PBEsol predicts that MgTaPtAu in P4/mmm (2 + 2 superlattice) has an incompressibility of 156 GPa. optB88-vdW gives C6H6Cl6FeO9Ru2 in P-1 a maximum local spin moment of 3.526 μB. Meep, on r2SCAN gives Pr1 Tl2 in Cmmm (gap: HSE06) a mask-induced best-focus difference between two pitches of 16.2 nm and a photomask dense-line image contrast of 93.4 %. r2SCAN gives c-sodium tetraselenophosphate a Fröhlich coupling constant α for electrons of 2.49, a polaron binding energy E_pol (electron) of 50 meV, a polaron effective mass m*p (electron) of 0.88 m0, a hole Fröhlich parameter αh of 3.29, a polaron binding energy for holes of 67 meV and a m* (hole polaron) of 2.3 m0. r2SCAN gives Al1 In1 S5 Sr2 in Cmc2_1 an effective electron mass in the a direction of 0.28 m0, an electron effective mass along b of 0.50 m0 and an electron mass parallel to the c-axis of 0.68 m0. r2SCAN+U predicts that BaCo(PO4)F in P212121 has an elastic constant C44 of 44.6 GPa, an elastic constant C55 of 44.9 GPa and an elastic constant C66 of 33.5 GPa. r2SCAN+rVV10 gives MnZr6Cl15 in Im-3m a DOS(EF) of 0.048 per eV per atom. PBEsol predicts that Co3 Ga1 N1 in R-3m has a density of electronic states g(E) within roughly 0.4 eV on either side of the Fermi level of 0.770 states/eV per atom, a degree of spin polarisation around EF of -25.48 % and a maximum local spin moment of 0.786 μB.